Calculated properties

compound, space group, method, remark, result
HgGeS, "P3m1, no. 156", MS0, -, unit cell volume (3 atoms) 72.38 Å³
CSi3, Pmmn, PET-OMAD-S (machine-learned potential), -, volume of the conventional unit cell (Z = 2) 117.4 Å³
Au, "Cmcm, no. 63", HSE06 hybrid DFT, doubtful, volume of the conventional unit cell (4 atoms) 70.37 Å³
MnPtNi2N, "P4/mmm, no. 123", MACE-MPA-0 (machine-learned potential), -, unit cell volume (5 atoms) 56.53 Å³
MgIn6Te7, "R-3, no. 148", r2SCAN meta-GGA, -, volume of the unit cell (hexagonal axes) 1251 Å³; number of atoms in the cell 42
Li2GeS3, "Cmc21, no. 36", r2SCAN meta-GGA, -, unit cell volume 490.3 Å³; number of formula units Z 4
Tb4N2Se3, "C2/m, no. 12", r2SCAN meta-GGA, -, volume of the unit cell 416.9 Å³; number of formula units Z 2
Ti6CrIr5, "Cmmm, no. 65", PET-OMat-S (machine-learned potential), -, unit cell volume (Z = 2) 355.6 Å³
Zn7HgSe7Te, P3m1, r2SCAN meta-GGA, -, volume of the unit cell 388.0 Å³; number of formula units Z 1
Mo2GaC MAX phase, "P63/mmc, no. 194", DFT (PBEsol), -, conventional cell volume (Z = 2) 104.1 Å³
Mg4SeSTe2, "Pm, no. 6", PET-MAD-S 1.6 (machine-learned potential), -, volume of the unit cell 230.0 Å³; number of formula units Z 1
Ni3CuAl4, "Pmmm, no. 47", AM05, -, unit-cell volume 95.85 Å³; number of formula units Z 1
B1 KH, -, optB88-vdW, -, unit cell volume 175.6 Å³; number of atoms in the cell 8
HfNb2VO8, "Pmmm, no. 47", DFT (PBEsol), -, cell volume 138.0 Å³; number of atoms in the cell 12
Sr3Fe8Ge2As6, "Cmm2, no. 35", r2SCAN meta-GGA, -, unit-cell volume 788.1 Å³; number of formula units Z 2
CuScAsCl, "R3m, no. 160", optB88-vdW, -, "volume of the unit cell (hexagonal axes, Z = 3) 276.9 Å³"